{"formula": "Ta-Pt-Cu compound TaPtCu", "sg": "Imm2", "xc": "r2SCAN meta-GGA", "absorption cross section per unit volume of a small sphere in water from 400 to 700 nm [μm²/μm³]": 12, "absorption cross section per unit volume of a small sphere in water from 700 to 1350 nm [μm²/μm³]": 4.6}
{"formula": "Fe2RhCu", "sg": "I4/mmm", "xc": "r2SCAN meta-GGA", "absorption cross section per unit volume of a small sphere in water from 400 to 700 nm [μm²/μm³]": 14, "absorption cross section per unit volume of a small sphere in water from 700 to 1350 nm [μm²/μm³]": 4.6}
{"formula": "MgRh2Si (magnesium rhodium silicide)", "sg": "P4/mmm", "xc": "r2SCAN meta-GGA", "absorption cross section per unit volume of a small sphere in water from 400 to 700 nm [μm²/μm³]": 18, "absorption cross section per unit volume of a small sphere in water from 700 to 1350 nm [μm²/μm³]": 5.9}
{"formula": "Ni-Au-Ga compound NiAuGa", "sg": "C2/m", "xc": "r2SCAN meta-GGA", "absorption cross section per unit volume of a small sphere in water from 400 to 700 nm [μm²/μm³]": 17, "absorption cross section per unit volume of a small sphere in water from 700 to 1350 nm [μm²/μm³]": 3.6}
{"formula": "Y-Ni-Al compound YNiAl", "sg": "P-62m", "xc": "r2SCAN meta-GGA", "absorption cross section per unit volume of a small sphere in water from 400 to 700 nm [μm²/μm³]": 15, "absorption cross section per unit volume of a small sphere in water from 700 to 1350 nm [μm²/μm³]": 7.0}
{"formula": "Y-Sc compound YSc8", "sg": "I4/mmm", "xc": "r2SCAN meta-GGA", "absorption cross section per unit volume of a small sphere in water from 400 to 700 nm [μm²/μm³]": 23, "absorption cross section per unit volume of a small sphere in water from 700 to 1350 nm [μm²/μm³]": 7.3}
{"formula": "In3Te (indium telluride)", "sg": "R-3m", "xc": "r2SCAN+rVV10", "absorption cross section per unit volume of a small sphere in water from 400 to 700 nm [μm²/μm³]": 11, "absorption cross section per unit volume of a small sphere in water from 700 to 1350 nm [μm²/μm³]": 3.6}
{"formula": "Sr-Ag-Ga compound SrAg5Ga7", "sg": "Imm2", "xc": "r2SCAN meta-GGA", "absorption cross section per unit volume of a small sphere in water from 400 to 700 nm [μm²/μm³]": 11, "absorption cross section per unit volume of a small sphere in water from 700 to 1350 nm [μm²/μm³]": 2.7}